Simulation summary

formula  space group  case  method  remark  result
ZnIrHf  #63  -  r2SCAN meta-GGA  -  ρλ product along the least favorable axis 25.9 ×10⁻¹⁶ Ω m²
CuPdHf  #129  -  r2SCAN meta-GGA  -  ρλ product along the least favorable axis 22.4 ×10⁻¹⁶ Ω m²
BiCaF6  #148  -  r2SCAN meta-GGA  -  second-order elastic constant C15 -2.6 GPa
CsV3O6(TeO3)2  P63  -  r2SCAN meta-GGA  -  m_h (∥ ab) 3.7 mₑ
Cr4InAgSe8  #216  -  r2SCAN+SOC  -  total spin magnetisation (μ₀M_spin) 0.45 T
Ra3EuTa2O9  P-3m1  -  HSE06 hybrid DFT  -  calculated E_g^dir 1.02 eV
Al2FeLiO6(0 1 0) surface  #12  t_film = 12.6 Å  GGA-PBEsol  not the ground state  specific surface energy 1.5 J/m^2
AlCuTeS  #9  vacant S site (Va_S)  r2SCAN with HSE06 band edges  -  no. of unpaired electrons for defect charge +2 0.00; no. of unpaired electrons for defect charge 0 0.00; no. of unpaired electrons for defect charge -1 1; no. of unpaired electrons for defect charge -2 0.00
TlRu2(P2O7)2  P-1  -  r2SCAN meta-GGA  -  minimum P–O interatomic distance 1.49 Å; minimum Ru–O interatomic distance 1.96 Å; minimum Tl–O interatomic distance 2.63 Å
YLaLi2Se4  #10  -  r2SCAN meta-GGA  -  effective hole mass m_h along the reciprocal axis a* 0.43 mₑ; hole effective mass along the c axis 2.0 mₑ; hole mass along the b-axis 2.1 mₑ
GaIn2Sb3  #156  -  HSE12  -  volume per atom 33 Å³ per atom
Pd4YBa  #216  -  MS2  doubtful: it includes the strain energy of another functional's geometry  enthalpy of formation -0.6 eV/atom